Computed values

Formula; Space group; Method; Cell efficiency under the lamp [%]
ZrSnO₃; R-3; a photovoltaic cell's simulation (drift-diffusion, with HSE06's gap and AMSET on r²SCAN's bands); 0